Calculations on GeSc2S4 (Cmme) with WC (remark: doubtful: the cell's symmetry or starting geometry may have kept it from a lower structure) yield a computed band gap of 0.40 eV.
With DFT (PBEsol), we obtain for Co3Ru4Re (Cmm2) (at a pressure of 1.5 GPa) a computed band gap of 0.00 eV.
With r2SCANh, we obtain for Mn2SrAs2 (P-3m1) a computed band gap of 1.11 eV.
Calculations on SnMnSrBr6 (P-31c) with hybrid DFT (HSE06) yield a computed band gap of 3.52 eV.
With hybrid DFT (HSE06), we obtain for Pt2Ni8Si (C2/m) a computed band gap of 0.00 eV.
Calculations on NaPuC2O6 (Pmc21) with hybrid DFT (HSE06) yield a computed band gap of 3.33 eV.
With HSEsol+SOC, we obtain for Al4YAg (Immm) a computed band gap of 0.00 eV.
With HISS, we obtain for the (110) surface of ZrAu2Ga (Fm-3m) (4.6 Å film) a computed band gap of 0.00 eV.
Calculations on Ba4Zn2SbAsBi2 (Cm) with TASK yield a computed band gap of 0.78 eV.
Calculations on C12H18O5 (P-1) with hybrid DFT (HSE06) yield a computed band gap of 4.43 eV.
Calculations on SnYF7 (P21) with r2SCAN0 yield a computed band gap of 9.05 eV.
When Pt0.5Ni0.5 (alloy, disordered fcc, Fm-3m) is measured, the band gap is 0 eV (a metal, no gap). With DFT (r2SCAN), we obtain for PtNi (P2/m) a computed band gap of 0.00 eV.
With hybrid DFT (HSE06), we obtain for the (110) facet of Ga2ZnY3 (P4/mmm) (5.0 Å thick) a computed band gap of 0.00 eV.
Calculations on C3H5NO2SZn (P212121) with r2SCAN+rVV10 yield a computed band gap of 4.61 eV.
Calculations on Sc4Pt2Zn (R-3m) with DFT (r2SCAN) yield a computed band gap of 0.00 eV.
With rev-vdW-DF2, we obtain for HfSnPtS6 (P-31c) a computed band gap of 1.26 eV.
With hybrid DFT (HSE06), we obtain for PuYCs2O6 (Fm-3m) a computed band gap of 2.90 eV.
Calculations on C15H14ClN (Cc) with hybrid DFT (HSE06) yield a computed band gap of 3.40 eV.
With M06, we obtain for lithium tetraselenophosphate (Pmn21) (at a pressure of 3 GPa) a computed band gap of 3.80 eV.
With hybrid DFT (HSE06), we obtain for LuKRb2Br6 (Fm-3m) a computed band gap of 5.22 eV.
With r2SCANh, we obtain for HgCdSe2 (P-4m2) (1/1 superlattice) a computed band gap of 0.63 eV.
With hybrid DFT (HSE06), we obtain for PbGa8Si7O28 (P1) a computed band gap of 4.27 eV.
Calculations on Al8Co4Mg (I4/mmm) with DFT (r2SCAN) yield a computed band gap of 0.00 eV.
Calculations on NiBrCl2 (P-1) with r2SCAN+U+rVV10 yield a computed band gap of 1.29 eV.